DFT results

| crystal | space group | method | remark | result |
|---|---|---|---|---|
| HfNbGe | #62 | DFT (r2SCAN) | - | volume of the unit cell (Z = 4) 218.4 Å³ |
| CaAl2Si2-type BaCd2As2 | P-3m1 | hybrid DFT (HSE06) | - | volume of the conventional unit cell 138.5 Å³; number of atoms in the cell 5; volume per atom 27.70 Å³ |
| GeTe2 (germanium ditelluride) | #122 | MACE-MPA-0 (machine-learned potential) | doubtful: it relaxed to a cell whose proportions differ from the given one's by over 8% | unit-cell volume 422.6 Å³; number of atoms in the cell 12; volume per atom 35.22 Å³ |
| SnGeO3 | #162 | r²SCAN+rVV10 | - | unit cell volume 130.3 Å³; number of atoms in the cell 10 |
| SnGe4CSi2 | #1 | DFT (PBEsol) | - | volume of the conventional unit cell 158.8 Å³; number of atoms in the cell 8 |
| Ru2Co3Ni9Zn2 | #42 | MACE-MPA-0 (machine-learned potential) | - | unit cell volume (Z = 4) 746.8 Å³ |
| SrYPt2Ga2 | #164 | hybrid DFT (HSE06) | - | unit cell volume (Z = 1) 132.2 Å³ |
| AgBO2 (silver metaborate) | #12 | DFT (r2SCAN) | - | conventional cell volume 196.5 Å³; number of formula units Z 4 |
| SrCaZn2Cl8 | #82 | hybrid DFT (HSE06) | - | unit-cell volume 596.0 Å³; number of formula units Z 2; volume per atom 24.83 Å³ |
| Sn3Se4 | #12 | rVV10 | - | volume of the conventional unit cell (14 atoms) 391.6 Å³ |
| Au3SbO4 | #121 | DFT (r2SCAN) | - | cell volume 271.4 Å³; number of formula units Z 2 |
| Mg2VO3 | #12 | HSE12 | - | cell volume V 113.4 Å³; number of atoms in the cell 12 |